At the HSE06 level, IrPSe in P21/c, monoclinic shows a calculated smallest direct band-gap energy E_g,dir of 2.21 eV, a calculated band gap with SOC of 1.80 eV and a calculated spin-orbit-corrected direct band-gap energy of 2.19 eV.
At the r²SCAN level, Nb2Fe3Ir in R-3m, rhombohedral shows a G of 81.7 GPa, a modulus of elasticity of 215 GPa, a Poisson ratio of 0.32, a density ρ of 10.5 g/cm3, a hydrostatic bulk modulus of 195 GPa and a universal anisotropy index A^U of 0.19.